Computed values

crystal & symmetry & functional & enthalpy of formation [eV per atom] \\
\hline
LaZrN2 & R-3m & r2SCAN+rVV10 & -1.84 \\
TbCdBiTe & P3m1, #156 & DFT-r2SCAN & -0.83 \\